Calculated properties

compound  space group  theory  result
NbI₅  C2/m  optB86b-vdW  unit cell volume (Z = 4) 924.2 Å³
As₂Se₂O₇  Imm2  HSE06+D3  unit cell volume (Z = 2) 365.2 Å³
K₂Pb₂O₃  I2₁3  r²SCAN  unit cell volume (28 atoms) 603.1 Å³; volume per atom 21.54 Å³
VSe₂  Pbca  r²SCAN  unit cell volume (24 atoms) 465.9 Å³; volume per atom 19.41 Å³
CdGa₂SnO₆  C2/c  r²SCAN  unit cell volume 550.3 Å³; number of atoms in the cell 40
PbSnTe₂  Pmm2  CHGNet 0.3.0 (machine-learned potential)  unit cell volume 138.5 Å³; number of formula units Z 1; volume per atom 34.62 Å³
GeSi₂N₄  I4̄2d  PET-MAD-S 1.6 (machine-learned potential)  unit cell volume (Z = 4) 281.7 Å³
PdIn₂I₈  C2/m  r²SCAN+rVV10  unit cell volume (22 atoms) 912.6 Å³
Ni₄MnVO₈  Imm2  PBE+U  unit cell volume 297.9 Å³; number of formula units Z 2
Cs₂Hg₃S₄  Ibam  GGA-PBE  unit cell volume 1131 Å³; number of atoms in the cell 36
fcc Ni  -  PET-OMat-S (machine-learned potential)  unit cell volume 43.06 Å³; number of atoms in the cell 4
PtNiS4  P2/m  r²SCAN+D3(BJ)  unit cell volume (Z = 1) 101.9 Å³
PbCdSnS₃  P3m1  GGA-PBEsol  unit cell volume 137.9 Å³; number of atoms in the cell 6
KBaSb  P6̄2m  r²SCAN+rVV10  unit cell volume 361.3 Å³; number of formula units Z 3; volume per atom 40.15 Å³
ThCr2Si2-type HoIr₂Si₂  -  r²SCAN  unit cell volume (10 atoms) 162.3 Å³
Al₆P₅N  P31m  PET-OMAD-S (machine-learned potential)  unit cell volume (Z = 1) 219.7 Å³
Lu₂Co₃Ga  P6₃/mmc  r²SCAN  unit cell volume (Z = 2) 187.0 Å³
Au₄GaSn₂Sb  P2/m  r²SCAN  unit cell volume (Z = 1) 176.7 Å³
InB₂N₂P  P3m1  PET-OMat-S (machine-learned potential)  unit cell volume 67.50 Å³; number of formula units Z 1
LaTeCl  P4/nmm  GGA-PBE  unit cell volume (6 atoms) 173.3 Å³; volume per atom 28.88 Å³
Co₃Si  Pm3̄m  r²SCAN  unit cell volume 43.51 Å³; number of formula units Z 1; volume per atom 10.88 Å³
EuAl2As2O7  R32  r²SCAN  unit cell volume (hexagonal axes) 549.7 Å³; number of formula units Z 3; volume per atom 15.27 Å³
GaAl4Sb5  R3m  MACE-MPA-0+D3(BJ) (machine-learned potential)  unit cell volume (hexagonal axes) 866.4 Å³; number of atoms in the cell 30
Pt₇Ag  Fm3̄m  r²SCAN+rVV10  unit cell volume (Z = 4) 487.5 Å³